rhombohedral Se2Te [R-3m, #166] was studied in r2SCAN+rVV10 shifted to the HSE06 gap, where its long-wavelength refractive index equals 4.66, its electronic part of the relative permittivity (εel) equals 21.7, its refractive index n (λ = 589 nm) equals 5.54, its optical anisotropy Δn in the long-wavelength limit equals 0.475, its Δn at 589 nm equals 0.339 and its direct absorption onset at α = 1 μm⁻¹ equals 0.85 eV.